Simulation summary

CuNi2PtO5 (copper nickel platinum oxide) (space group P2/m) | r²SCAN+U | maximum magnetic moment on an individual atom: 1.68 Bohr magnetons | saturation magnetisation μ_0M_s: 0.00 T | magnetic energy difference ΔE = E_other − E_FM (lowest-energy other order): -37 meV per magnetic atom
Cr3CuTeS4 (space group Pna21) | r²SCAN (remark: the magnetic order is undecided) | maximum magnetic moment on an individual atom: 2.88 Bohr magnetons | saturation magnetisation μ_0M_s: 0.42 T | magnetic energy difference ΔE = E_other − E_FM (lowest-energy other order): -3 meV per magnetic atom
V-Mn-Al compound V3Mn4Al (space group Pmmm) | r²SCAN | maximum magnetic moment on an individual atom: 3.00 Bohr magnetons | saturation magnetisation μ_0M_s: 0.44 T | magnitude of the spin polarization at the Fermi level: 58 %
V-W-Hg compound V2W3Hg (space group P4/nmm) | r²SCAN (remark: the magnetic order is undecided) | maximum magnetic moment on an individual atom: 1.51 Bohr magnetons | saturation magnetisation μ_0M_s: 0.00 T | magnitude of the spin polarization at the Fermi level: 0.00 % | magnetic energy difference ΔE = E_other − E_FM (lowest-energy other order): -2 meV per magnetic atom